CsLaO2 (P63/mmc, No. 194); DD-r2SCANH+SOC; calculated Eg^dir: 5.282 eV
MgGa2SiN4 (I-42m, No. 121), +3% biaxial strain in the (001) plane, other dimensions held; hybrid DFT (HSE06); calculated Eg^dir: 3.802 eV